First-principles data

TiTaSi2 (P4/mmm) / PBEsol / B0 147 GPa
LaThS3 (R3c) / r²SCAN+rVV10 / B0 68 GPa
TiSiC2 (#115) / PBEsol / B0 189 GPa
ordered InP0.5As0.5 (#122) / GFN1-xTB (tight binding) / B0 60 GPa